First-principles data

We ran DFT-LDA on MgZn$_5$S$_3$Se$_3$ [No. 156] and found that its unit cell volume (Z = 1) is 250.3 Å³ and its volume per atom is 20.86 Å³.